First-principles data

P<sub>2</sub>Ru<sub>2</sub>Tb in #139; r2SCAN (remark: metallic, and in good metals electrons carry most of the heat); bulk over shear modulus: 1.60; longitudinal sound speed: 5.93 km/s; transverse sound speed: 3.46 km/s; mean sound speed: 3.84 km/s; Debye temperature: 458 K; minimum lattice thermal conductivity: 1.1 W/(m K)